DFT results

## YSc5N6 in P-3m1
DFT-LDA results
cell volume V (12 atoms): 136.5 Å³